AgSc2CSn [P4/mmm], on the lattice of MgSc2CSn | MACE-MPA-0 (machine-learned potential) | bulk modulus: 102 GPa
CaFeRuB2 [I-4m2, No. 119] | DFT (r2SCAN) | bulk modulus: 88 GPa